Calculated properties

crystal & symmetry & method & result \\
\hline
Sc3ZnN (scandium zinc nitride) & P6_3/m, no. 176 & DFT-PBEsol & unit cell volume 169.1 Å³; number of atoms in the cell 10 \\
Al3As2P & I-4m2 & PET-MAD-S 1.6+D3(BJ) (machine-learned potential) & unit cell volume 261.4 Å³; number of formula units Z 2 \\
InTe & Fm-3m & DFT-PBEsol & unit cell volume 233.8 Å³; number of formula units Z 4 \\
NiTa2Ge2 & C2/m & DFT (r2SCAN) & unit cell volume 298.9 Å³; number of formula units Z 4; volume per atom 14.95 Å³ \\
CaB4O7 & P21/c & DFT-PBE & unit cell volume 988.8 Å³; number of atoms in the cell 96 \\
Hg5STe4 & Imm2, no. 44 & Stillinger-Weber (force field) & unit cell volume 634.4 Å³; number of formula units Z 2 \\
CsClF2 & Pnnm, no. 58 & DFT (r2SCAN) & unit cell volume 211.2 Å³; number of atoms in the cell 8 \\
intermetallic RhAl3 & Pm-3m, no. 221 & DFT (r2SCAN) & unit cell volume 56.84 Å³; number of atoms in the cell 4; volume per atom 14.21 Å³ \\
Hg2PCl & P3m1, no. 156 & DFT (LDA) & unit cell volume 106.6 Å³; number of formula units Z 1 \\
Zr3Cu2Pd2Si2 (zirconium copper palladium silicide) & Amm2, no. 38 & DFT-PBEsol & unit cell volume (Z = 2) 283.7 Å³ \\
GeC & P3m1 & PET-OMat-S (machine-learned potential) & unit cell volume (6 atoms) 78.46 Å³; volume per atom 13.08 Å³ \\
intermetallic Li3MgLa2Pd4 & C222, no. 21 & DFT (r2SCAN) & unit cell volume (Z = 2) 401.6 Å³ \\
HgZnSSe & R3m, no. 160 & r2SCAN+SOC & unit cell volume (hexagonal axes) 580.1 Å³; number of atoms in the cell 24; volume per atom 24.17 Å³ \\
NaLi2S9 (sodium lithium sulfide) & Imm2, no. 44 & HSEsol & unit cell volume (Z = 2) 476.2 Å³; volume per atom 19.84 Å³ \\
ScZrNi & Fmmm & DFT (r2SCAN) & unit cell volume (Z = 8) 441.6 Å³ \\
intermetallic CaNbRh2 & P4/mmm, no. 123 & MACE-MPA-0 (machine-learned potential) & unit cell volume 74.47 Å³; number of atoms in the cell 4 \\